Simulation summary

## trigonal Lu$_2$O$_2$(CN$_2$) [No. 164], (0001)-oriented surface
r2SCAN meta-GGA results
surface energy: 1.03 J/m2

## orthorhombic Nb$_2$O$_5$ [No. 65], (110)-oriented surface
r2SCAN meta-GGA results
surface energy: 0.65 J/m2

## BaZn2Sb2 [P4/nmm], (100) surface, 7.6 Å film
r2SCAN+SOC results
remark: doubtful: it includes the strain energy of another functional's geometry
surface energy: 0.42 J/m2

## MgRuO4 [P2/c], (001) surface, ending in half a plane of O over half a plane of O, O, MgRu, O, O, O and O
r2SCAN meta-GGA results
surface energy: 1.08 J/m2

## V3SiC [Pnma], (001) surface, 22.2 Å film
GGA-PBEsol results
surface energy: 2.99 J/m2

## cubic FrRbKAs [No. 216], (311)-oriented surface
r2SCAN meta-GGA results
remark: may be polar
surface energy: 0.24 J/m2

## Hf3CoGe2 [Pnma], (100) surface, 5.3 Å film
r2SCAN meta-GGA results
surface energy: 1.91 J/m2

## CoPdNi4 [P3m1], (11-20) surface, 3.8 Å film
AM05 results
remark: doubtful: it includes the strain energy of another functional's geometry
surface energy: 2.77 J/m2

## rhombohedral KHS [No. 160], (11$\bar{2}$0)-oriented surface, 12.3 Å film
GGA-PBEsol results
remark: doubtful: this method may have relaxed the cell to another structure than the given one
surface energy: 0.22 J/m2

## orthorhombic InI$_2$ [No. 52], (001)-oriented surface, 11.0 Å film
GGA-PBEsol results
surface energy: 0.05 J/m2

## orthorhombic Sn$_3$GeO$_8$ [No. 71], (010)-oriented surface, 9.9 Å film
rigid-ion Morse (force field) results
surface energy: 1.91 J/m2

## orthorhombic BaLaGaO$_4$ [No. 36], (130)-oriented surface
r2SCAN meta-GGA results
surface energy: 0.89 J/m2

## monoclinic NiPdSi$_2$ [No. 11], (011)-oriented surface, 2 Si termination above NiPd
r2SCAN meta-GGA results
surface energy: 1.42 J/m2

## Cs2Bi2V2WO12 [C2/c], (31-2) surface
GGA-PBEsol results
surface energy: 0.31 J/m2

## monoclinic Bi$_4$SeS$_5$ [No. 12], (201)-oriented surface, half a layer of Se termination above S
r2SCAN+rVV10 results
surface energy: 0.31 J/m2

## monoclinic Sc$_3$ZrN$_3$ [No. 8], (201)-oriented surface
GGA-PBEsol results
surface energy: 1.91 J/m2

## tetragonal Cu$_3$SiSe$_4$ [No. 121], (001)-oriented surface
r2SCAN meta-GGA results
surface energy: 0.49 J/m2

## tetragonal Fe$_4$CoB$_2$P [No. 140], (001)-oriented surface
r2SCAN meta-GGA results
surface energy: 1.81 J/m2

## orthorhombic Hf$_6$CN$_5$ [No. 65], (010)-oriented surface, 13.6 Å film
GGA-PBEsol results
surface energy: 1.55 J/m2

## Zr2AgH3 [P-3m1], (0001) surface
r2SCAN meta-GGA results
surface energy: 0.82 J/m2

## monoclinic Cd$_3$Hg$_2$S$_3$Se$_2$ [No. 5], (100)-oriented surface, 4.7 Å film
HSE06 hybrid DFT results
surface energy: 0.38 J/m2

## orthorhombic MgFeTi$_4$O$_{10}$ [No. 38], (010)-oriented surface
r2SCAN meta-GGA results
surface energy: 0.96 J/m2

## tetragonal YTiSi [No. 129], (101)-oriented surface, Si termination above Ti
r2SCAN meta-GGA results
surface energy: 1.73 J/m2

## monoclinic Hf$_2$TiNb$_3$O$_9$N$_3$ [No. 4], (001)-oriented surface
r2SCAN meta-GGA results
surface energy: 1.22 J/m2